First-principles data

DFT (PBEsol) predicts that Ag8CuNi (Cmmm) (-3% biaxial strain in the (001) plane) has a lowest optical-branch frequency at the BZ center (negative for an imaginary mode) of 72.42 cm^-1.
rVV10 gives HfSnSe2Te2 (P-3m1) (-3.6% uniaxial strain along [0001], other dimensions held) a lowest optical-branch frequency at the BZ center (negative for an imaginary mode) of 27.65 cm^-1.
DFT (r2SCAN) predicts that MnAgZnIn (P4mm) has a lowest optical-branch frequency at the BZ center (negative for an imaginary mode) of 75.91 cm^-1.
PET-OMat-S (machine-learned potential) predicts that EuAg2Ga2 (I4/mmm) has a lowest optical-branch frequency at the BZ center (negative for an imaginary mode) of 58.27 cm^-1.